DFT results

trigonal YAlBN3 [P3m1] by SevenNet-l3i5 (machine-learned potential) -> unit cell volume (6 atoms) 69.41 Å³
GeMo2N4 [Pnnm] by DFT (r2SCAN) -> unit cell volume (Z = 2) 146.6 Å³, volume per atom 10.47 Å³